Q: What does PBEsol give for diamond-cubic Ge?
A: The isotropically averaged linear thermal expansion coefficient (TEC) at 300 K is 6.012 10⁻⁶/K, the Grüneisen coefficient at a temperature of 300 K is 0.722, the heat capacity C$_p$ at 300 K is 23.23 J/(mol K) and the entropy at 298.15 K is 32.52 J/(mol K).
In the lab, Ge (Fd-3m) shows a linear thermal expansion coefficient of 6.1 10⁻⁶/K (cubic), a Grüneisen parameter of 0.8 (298 K), a heat capacity of 22.5 J/(mol K) (historical 1886 measurement) and a standard entropy of 31.09 J/(mol K) (cubic, 298.15 K).

Q: What does PBEsol give for BeHg3S4 [P-43m]?
A: The isotropically averaged linear thermal expansion coefficient (TEC) at 300 K is 5.347 10⁻⁶/K, the Grüneisen coefficient at a temperature of 300 K is 0.647, the heat capacity C$_p$ at 300 K is 179.68 J/(mol K), the entropy at 298.15 K is 290.56 J/(mol K) and the birefringence (n$_e$ − n$_o$) is 0.000.

Task: estimate the PET-OMAD-S (machine-learned potential) result for NaCl-type NaBr.
Answer: isotropically averaged linear thermal expansion coefficient (TEC) at 300 K 40.78 10⁻⁶/K, Grüneisen coefficient at a temperature of 300 K 1.662, heat capacity C$_p$ at 300 K 51.56 J/(mol K) and entropy at 298.15 K 86.64 J/(mol K)
Measurements on it find a linear thermal expansion coefficient of 42 10⁻⁶/K (300 K), a Grüneisen parameter of 1.56, a heat capacity of 51.38 J/(mol K) (298 K) and a standard entropy of 86.82 J/(mol K) (single crystal, 298.15 K, low-temperature calorimetry).

Task: estimate the PBE result for zinc-blende SiC.
Answer: isotropically averaged linear thermal expansion coefficient (TEC) at 300 K 2.511 10⁻⁶/K, Grüneisen coefficient at a temperature of 300 K 0.735, heat capacity C$_p$ at 300 K 27.58 J/(mol K) and entropy at 298.15 K 17.262 J/(mol K)
As measured, SiC (F-43m) has a linear thermal expansion coefficient of 4.5 10⁻⁶/K (β, 293 to 1273 K, whisker), a heat capacity of 28.5 J/(mol K) (3C, polycrystal, 293 K) and a standard entropy of 16.5 J/(mol K) (cubic, 298 K). As measured, SiC (phase not stated) has a Grüneisen parameter of 0.76 (high-temperature value, thermal expansion).

Task: estimate the PBEsol result for Cd4SeS3 [Cm].
Answer: isotropically averaged linear thermal expansion coefficient (TEC) at 300 K 2.936 10⁻⁶/K, Grüneisen coefficient at a temperature of 300 K 0.342, heat capacity C$_p$ at 300 K 187.36 J/(mol K) and entropy at 298.15 K 306.08 J/(mol K)

Task: estimate the PET-OMAD-S (machine-learned potential) result for Y$_4$As$_3$P [Pm-3m, no. 221].
Answer: isotropically averaged linear thermal expansion coefficient (TEC) at 300 K 7.006 10⁻⁶/K, Grüneisen coefficient at a temperature of 300 K 1.045, heat capacity C$_p$ at 300 K 189.92 J/(mol K) and entropy at 298.15 K 262.88 J/(mol K)

Q: What does PBEsol give for L12 TaIr$_3$ [Pm-3m, no. 221]?
A: The isotropically averaged linear thermal expansion coefficient (TEC) at 300 K is 5.785 10⁻⁶/K, the Grüneisen coefficient at a temperature of 300 K is 2.283, the heat capacity C$_p$ at 300 K is 97.60 J/(mol K) and the entropy at 298.15 K is 137.36 J/(mol K).

Q: What does LDA give for Na [Im-3m] (at 2 GPa)?
A: The isotropically averaged linear thermal expansion coefficient (TEC) at 300 K is 32.20 10⁻⁶/K, the Grüneisen coefficient at a temperature of 300 K is 1.126, the heat capacity C$_p$ at 300 K is 25.38 J/(mol K) and the entropy at 298.15 K is 43.40 J/(mol K).
In the lab, Na (Im-3m) at ambient pressure shows a Grüneisen parameter of 1.25 (293 K, from expansion), a heat capacity of 28.3 J/(mol K) (298 K) and a standard entropy of 51.21 J/(mol K) (298 K). In the lab, Na (bcc, Im-3m) at ambient pressure shows a linear thermal expansion coefficient of 70 10⁻⁶/K (298 K).